Computed values

According to DFT (LDA), tetragonal SnIn₂F₄ (space group I4/mmm) has a unit cell volume (14 atoms) of 240.4 Å³.
According to DFT (r2SCAN), NiMn5N5 (space group P4/mmm) has a conventional cell volume of 104.2 Å³ and a number of atoms in the cell of 11.
At the HSE06+D3 level, triclinic Ga(CH₂N₂)(CH₄N₂)(CH₅PO₃N₂)₂(PO₃)(OH)₂·H₂O (space group P1) shows a conventional cell volume of 446.4 Å³ and a number of atoms in the cell of 48.
At the MACE-MPA-0 (machine-learned potential) level, orthorhombic Cu₂AgAsSe₄ (space group Fmm2) shows a volume of the unit cell of 753.8 Å³ and a number of atoms in the cell of 32.
At the PET-OMAD-S (machine-learned potential) level, monoclinic Be₃MgO₄ (space group Cm) shows a volume of the unit cell (Z = 2) of 129.6 Å³.
At the DFT (PBEsol) level, tetragonal CuCaPN (space group P4/nmm) shows a unit cell volume of 112.0 Å³ and a number of atoms in the cell of 8.
At the hybrid DFT (HSE06) level, tetragonal NiLi₂KO₂ (space group I4/mmm) shows a volume of the conventional unit cell (12 atoms) of 155.5 Å³.
At the DFT (r2SCAN) level, cubic N₂H₈NaInF₆ (space group Fm3̄m) shows a cell volume V (72 atoms) of 630.0 Å³.
At the DFT (r2SCAN) level, monoclinic Os₅As₄S₆ (space group P2₁/c) shows a unit cell volume of 490.5 Å³ and a number of atoms in the cell of 30.
According to MACE-MPA-0+D3(BJ) (machine-learned potential), tetragonal SiGe₃S₈ (space group I4̄2m) has a unit cell volume of 520.3 Å³ and a number of formula units Z of 2.
At the DFT (r2SCAN) level, tetragonal Ti₈ZrCa₇N₁₆ (space group P4mm) shows a unit cell volume of 423.7 Å³ and a number of atoms in the cell of 32.
At the DFT (LDA) level, Sc2GaAlO6 (space group R3) shows a unit cell volume (hexagonal axes, 30 atoms) of 302.7 Å³.
According to DFT (PBEsol), MoIrCo (space group P21/m) has a unit cell volume (6 atoms) of 78.47 Å³.
At the DFT (PBE) level, tetragonal Al₂GaP₃ (space group I4̄m2) shows a unit cell volume (Z = 2) of 250.3 Å³.
According to DFT (r2SCAN), Ca2Au3Ga4Al (space group P-4m2) has a volume of the unit cell of 198.7 Å³, a number of atoms in the cell of 10 and a volume per atom of 19.87 Å³.
At the HISS level, rhombohedral GaAg₂Sr (space group R3̄m) shows a volume of the conventional unit cell (hexagonal axes, 12 atoms) of 300.7 Å³.
According to r²SCAN+rVV10, tetragonal AlMg₂LiTe₄ (space group I4̄2m) has a volume of the conventional unit cell (16 atoms) of 505.6 Å³.
According to r²SCAN+rVV10, triclinic SnThLi₂Br₈ (space group P1̄) has a volume of the unit cell of 383.3 Å³ and a number of formula units Z of 1.
At the MACE-MPA-0 (machine-learned potential) level, tetragonal AlNi₄La₂Si₃ (space group P4̄m2) shows a volume of the unit cell (10 atoms) of 165.3 Å³ and a volume per atom of 16.53 Å³.
According to HSEsol, monoclinic BeAlSiO₅H (space group P2₁/c) has a cell volume (Z = 4) of 306.4 Å³.
According to DFT (r2SCAN), orthorhombic Zn₂HfMg (space group Cmcm) has a unit cell volume of 575.7 Å³, a number of atoms in the cell of 32 and a volume per atom of 17.99 Å³.
According to DFT (PBEsol), cubic PbAuHo (space group F4̄3m) has a conventional cell volume of 312.3 Å³ and a number of formula units Z of 4.
According to DFT (r2SCAN), trigonal W₄Nb₂C₃N₃ (space group P3m1) has a cell volume V of 127.2 Å³ and a number of atoms in the cell of 12.
According to OFR2, monoclinic Cu₂AgRu (space group P2/m) has a cell volume (4 atoms) of 53.56 Å³.
According to DFT (PBE), hexagonal FeCaOS (space group P6₃mc) has a volume of the conventional unit cell of 134.8 Å³, a number of atoms in the cell of 8 and a volume per atom of 16.85 Å³.
At the PET-MAD-S 1.6 (machine-learned potential) level, tetragonal InHf₅ (space group P4/mmm) shows a unit cell volume (Z = 1) of 132.0 Å³.
According to DFT (r2SCAN), Ba5Er2Al2ZrO13 (space group P63/mmc) has a cell volume of 764.1 Å³ and a number of formula units Z of 2.
At the optPBE-vdW level, tetragonal Pb₃PtBa (space group I4mm) shows a conventional cell volume of 312.5 Å³ and a number of atoms in the cell of 10.
According to PET-MAD-S 1.6 (machine-learned potential), tetragonal SnSi₄C₅ (space group I4̄m2) has a volume of the unit cell of 227.7 Å³, a number of formula units Z of 2 and a volume per atom of 11.39 Å³.
At the DFT (PBEsol) level, orthorhombic GaSc₄YN₆ (space group Pmmm) shows a cell volume V of 137.5 Å³, a number of atoms in the cell of 12 and a volume per atom of 11.46 Å³.
According to r²SCAN+rVV10, trigonal Sc₂SCl₂ (space group P3̄m1) has a unit-cell volume of 103.0 Å³ and a number of formula units Z of 1.
At the PET-OMAD-S (machine-learned potential) level, SnSi2C3 (space group Imm2) shows a volume of the conventional unit cell (12 atoms) of 171.2 Å³.